First-principles data

Mg3VO4 (No. 13), (10-1) surface by r2SCAN+U => γ_surf 1.19 J m⁻²